PET-OMAD-S+D3(BJ) (machine-learned potential) run on HfPtS4 [P2/m] finished: unit-cell volume (Z = 1) = 110.3 Å³
r2SCAN run on Li5MgZnAs3 [P63mc] finished: unit-cell volume (Z = 2) = 348.8 Å³
GFN1-xTB (tight binding) run on ordered Zr0.5Ti2.5S4 [Cmmm] finished: unit-cell volume (28 atoms) = 485.2 Å³, volume per atom = 17.33 Å³
r2SCAN+U run on Cs2Cu3F12Li [R-3m] finished: unit-cell volume (hexagonal axes) = 777.1 Å³, number of atoms in the cell = 54, volume per atom = 14.39 Å³